ScNb2B4 (scandium niobium boride) (Immm) by PET-OMAD-S (machine-learned potential) => lowest q = 0 optical phonon frequency ν_opt (minus sign if imaginary) 170.0 cm-1
Ba6PtZn intermetallic (P-31c) by r2SCAN meta-GGA => calculated bandgap 0.00 eV
C15H20BrNO3 (P21) by r2SCAN+rVV10 => formation enthalpy -0.21 eV per atom
HfPtNiCu intermetallic (Pmmm) by r2SCAN meta-GGA => formation enthalpy -0.52 eV per atom
HfZr2Co intermetallic (Pnma) by r2SCAN meta-GGA => ρ × λ (worst axis) 22.1 ×10⁻¹⁶ Ω m²
YRu2BC (Cmcm) by r2SCAN meta-GGA => Re(ε) at 633 nm 0.71, Im(ε) at 633 nm 23
Mg2VPd9 (P4/mmm) by r2SCAN meta-GGA (remark: metallic, and in good metals electrons carry most of the heat) => Pugh's ductility index (B/G) 2.83, longitudinal speed of sound 4.82 km s⁻¹, transverse acoustic velocity 2.36 km s⁻¹, mean sound speed 2.65 km s⁻¹, TD 321 K, glass limit of κ_lat 0.88 W/m-K
Li2SOH2 (P1), P1 order with 58% unlike pairs by AM05 (remark: doubtful: it includes the strain energy of another functional's geometry) => energy relative to the ordered Pmn21 structure 20.63 meV/atom
CuNiS2 (copper nickel sulfide) (Cmc2_1) by r2SCAN+rVV10 => largest local moment 0.42 μ_B, saturation magnetization 0.00 T, modulus of the electron spin polarization P(EF) 0.00 %, FM stabilisation energy against the most favourable competing order -10 meV per magnetic atom
Ti2Pd5 intermetallic (P-1) by r2SCAN meta-GGA => cell parameter a 4.697 Å, lattice parameter b 6.709 Å, c lattice constant 7.200 Å
C12H12N2Te2 (P-1) by r2SCAN+D3(BJ) => maximum first-shell bond length around nitrogen 1.339 Å
C15 ZrFe2 (Fd-3m), (211) surface by r2SCAN meta-GGA => surface formation energy 2.45 J/m^2
LaF2 (lanthanum fluoride) (P6_3/mmc) by HSE06+D3 => calculated min. direct gap 2.09 eV, calculated density 5.94 g/cm3, decomposition energy (negative if stable) 234 meV/atom
Pt5AlP (platinum aluminum phosphide) (P4/mmm) by r2SCAN meta-GGA => G-modulus 81.6 GPa, Young's modulus E 220 GPa, Poisson coefficient 0.35, calculated density 16.4 g/cm3, bulk modulus 241 GPa, universal anisotropic index 0.78
C7H8AuBrN2 (P-1) by r2SCAN+rVV10 => dNN(H–C) 1.07 Å, minimum C–C interatomic distance 1.20 Å, dNN(N–C) 1.35 Å, dNN(Au–C) 1.98 Å, dNN(Au–Br) 2.43 Å
CuAgZnGa intermetallic (F-43m) by r2SCAN meta-GGA => absorptive part of the interband relative permittivity at 0.5 eV 29, absorptive part of the interband relative permittivity at 0.75 eV 11, absorptive part of the interband relative permittivity at 1 eV 5.7, absorptive part of the interband relative permittivity at 1.25 eV 10, absorptive part of the interband relative permittivity at 1.5 eV 30, absorptive part of the interband relative permittivity at 2 eV 25
SrNi2In5 intermetallic (Immm) by r2SCAN meta-GGA => width of the hyperbolic region 0.00 eV, average interband ε₂ between 800 and 2500 nm 40
InVF3 (Pm-3m) by r2SCAN+U => incompressibility 79 GPa
Ge2OF4 (Cc) by r2SCAN+rVV10 => mn* at 15° to the bc-plane normal 1.1 m₀, effective mass of electrons along the crystallographic b axis 2.6 m₀, conduction-band effective mass at 15° from the c axis 2.9 m₀
Cu4AuGa (Pmmn) by r2SCAN meta-GGA => Ga-site Vzz -1.45 ×10²¹ V/m², Ga quadrupolar asymmetry parameter ηQ 0.58, size of the Ga NMR quadrupolar coupling CQ 6.02 MHz, highest ν_NQR(Ga) 3.17 MHz
ScIrSn2 intermetallic (Cmcm) by r2SCAN meta-GGA => volume-normalised absorption cross-section of a small spherical particle in water over 400–700 nm 13 μm²/μm³, volume-normalised absorption cross-section of a small spherical particle in water over 700–1350 nm 3.7 μm²/μm³
Y3NiRh2 (P-3m1) by r2SCAN meta-GGA => number of electrons in occupied 4d states per Y atom 2.1, centre of gravity of the occupied Y 4d states with respect to the Fermi energy -2.38 eV, number of electrons in occupied 3d states per Ni atom 8.9, centre of gravity of the occupied Ni 3d states with respect to the Fermi energy -1.70 eV, number of electrons in occupied 4d states per Rh atom 8.4, centre of gravity of the occupied Rh 4d states with respect to the Fermi energy -2.46 eV
CaSb2F8 (C2/m), (20-1) surface, ending in F over F, from the bulk band edges by r2SCAN+rVV10 => conduction band minimum below the vacuum level 1.58 eV
FeCo5Ga4 (P4/mmm) by DFT (PBEsol) => ρ(300 K) 13.0 μΩ-cm